Calculated properties

| Compound | Space group | Method | Volume of the conventional unit cell (hexagonal axes) [Å³] | Number of atoms in the cell |
|---|---|---|---|---|
| AgInS2 | R-3m | WC | 234.1 | 12 |